formula; symmetry; method; remark; result
CdK4P2; R-3m, #166; PBEsol+D3(BJ); -; volume of the unit cell (hexagonal axes, Z = 3) 691.9 Å³
permingeatite (Cu3SbSe4); -; AM05; -; "volume of the unit cell (Z = 2) 356.8 Å³; volume per atom 22.30 Å³"
Pt6CoIrSi8; Cm; PET-OMat-S (machine-learned potential); -; volume of the unit cell (Z = 2) 472.2 Å³
In4Pt; I4/mmm, #139; DFT-r2SCAN; -; "volume of the unit cell (Z = 2) 246.5 Å³; volume per atom 24.65 Å³"
tetragonal Heusler GaMnPt2; -; DFT-r2SCAN; -; "volume of the unit cell 117.1 Å³; number of formula units Z 2"
BaCdTlH; P4/nmm; rev-vdW-DF2; -; volume of the unit cell (Z = 2) 203.1 Å³
Ta2CS; P63/mmc, #194; DFT-r2SCAN; -; "volume of the unit cell (8 atoms) 109.3 Å³; volume per atom 13.66 Å³"
weberite-type NbGd3O7; Cmcm, #63; DFT-r2SCAN; -; volume of the unit cell (44 atoms) 593.6 Å³
AlN; P-6m2, #187; optPBE-vdW; -; "volume of the unit cell 50.30 Å³; number of atoms in the cell 4"
YInSe2; R3m; DFT-r2SCAN; -; "volume of the unit cell (hexagonal axes) 346.1 Å³; number of formula units Z 3; volume per atom 28.84 Å³"
RuPbO3; Pm-3m, #221; DFT-PBEsol; doubtful; "volume of the unit cell 60.62 Å³; number of atoms in the cell 5"
HfTe2; P-3m1, #164; rev-vdW-DF2; -; "volume of the unit cell 92.60 Å³; number of atoms in the cell 3"
anatase IrO2; -; PET-MAD-S 1.6 (machine-learned potential); -; "volume of the unit cell 144.9 Å³; number of atoms in the cell 12"
Bi8Ag3S13; C2/m, #12; r²SCAN+rVV10; -; "volume of the unit cell 1153 Å³; number of atoms in the cell 48"
Sc2GeO5; C2/c, #15; DFT-r2SCAN; -; "volume of the unit cell (64 atoms) 797.4 Å³; volume per atom 12.46 Å³"
olivine-type Al2BeO4; -; rVV10; -; volume of the unit cell (Z = 4) 236.6 Å³